Formula & Space group & Method & Computed max. energy gap near E_F [eV] & Computed E_gap (HOMO-LUMO) [eV] \\
\hline
H6AlO4I & C2/c & HSE06 & 5.454 & 5.454 \\